compound, symmetry, method, result
WC-type HfS, -, BLYP, unit cell volume (Z = 1) 36.23 Å³; volume per atom 18.11 Å³
N3Nb2Ta, Amm2, DFT-PBEsol, unit cell volume 127.7 Å³; number of formula units Z 2